Calculated properties

With r2SCAN, we obtain for tetragonal Al₈CaMn₄ (I4/mmm, #139) a bulk modulus of 82 GPa. Calculations on tetragonal Mn₉Si₂Y (I4₁/amd, #141) with r2SCAN yield a net spin moment of 0.33 μB/atom. With PET-MAD-S 1.6 (machine-learned potential), we obtain for trigonal AlIn₃N₆Sc₂ (P3m1, #156) (biaxially strained by +3.6% in the (0001) plane) an atomic volume of 12.0 Å³/atom. Calculations on orthorhombic CoFeRuV (Pmmm, #47) with r2SCAN yield an absorption cross section per particle volume (C_abs/V) for a small sphere immersed in water, 400 to 700 nm of 8.5 μm²/μm³ and an absorption cross section per particle volume (C_abs/V) for a small sphere immersed in water, 700 to 1350 nm of 3.5 μm²/μm³.